Computed values

Within optB86b-vdW, YTiSi [P4/nmm] is found to have a net moment per formula unit of 0.00 μB.

Within r²SCAN, Hf5Sb4 (hafnium antimonide) [I4/m] is found to have a net moment per formula unit of 0.00 μB.

Within r2SCAN+U, Bi2NiMnO6 (bismuth nickel manganese oxide) [C2/c] is found to have a net moment per formula unit of 5.0 μB.

Sn2FeZn2MgO8 [P2221] was studied in r2SCAN+U, where its net moment per formula unit equals 0.00 μB.

Mn2PtBe3 [P63/mmc] was studied in GGA-PBE, where its net moment per formula unit equals 0.00 μB.

Within r²SCAN, zincblende CdSe [F-43m] is found to have a net moment per formula unit of 0.00 μB.

Within r²SCAN, Ba2RhTaO6 [P-3m1] is found to have a net moment per formula unit of 0.00 μB.

Within r2SCAN+rVV10, Lu5PtTe4 (lutetium platinum telluride) [R-3m] is found to have a net moment per formula unit of 0.00 μB.

Within HSE, Si2BP [Pna21] is found to have a net moment per formula unit of 0.00 μB.

LaScGe3 (lanthanum scandium germanide) [P63/mmc] was studied in r²SCAN, where its net moment per formula unit equals 0.36 μB.

Within r²SCAN, Sr3ZnNb2O9 [P-3m1] is found to have a net moment per formula unit of 0.00 μB.

KSc5Ir4Ag2 [P4/mmm] was studied in r²SCAN, where its net moment per formula unit equals 0.00 μB.

Within r²SCAN, Ca2La3Ge3 (calcium lanthanum germanide) [P63/mcm] is found to have a net moment per formula unit of 0.00 μB.

Within r2SCAN+rVV10, Na5Ge2 [R-3m] is found to have a net moment per formula unit of 0.00 μB.

Within HISS, elpasolite CrNaK2F6 is found to have a net moment per formula unit of 3.0 μB.

Within TM, the Co-Pt-Cu compound CoPtCu10 [C2/m] (remark: another spin order may be lower) is found to have a net moment per formula unit of 1.57 μB.

Within r²SCAN, GaGeAsO6 [P42nm] is found to have a net moment per formula unit of 0.00 μB.

Within SOGGA11, SrOsFeO6 [P-31m] (remark: not the ground state) is found to have a net moment per formula unit of 2.75 μB.

Within r2SCAN+U, Rb2UPuO6 (rubidium uranium plutonium oxide) [Fm-3m] is found to have a net moment per formula unit of 4.0 μB.

Within r²SCAN, the Sc-Mg-Co-Pt compound ScMgCoPt [F-43m] is found to have a net moment per formula unit of 0.00 μB.

Within r2SCAN+rVV10, Ba3SnO (barium tin oxide) [Imma] is found to have a net moment per formula unit of 0.00 μB.

Within r²SCAN, CsKBi2Nb2WO12 [C2] is found to have a net moment per formula unit of 0.00 μB.

Within r2SCANh, Ca2Ge3O8 [R-3m] is found to have a net moment per formula unit of 0.00 μB.

GdPdGa [P-62m] was studied in HISS (remark: another spin order may be lower), where its net moment per formula unit equals 7.58 μB.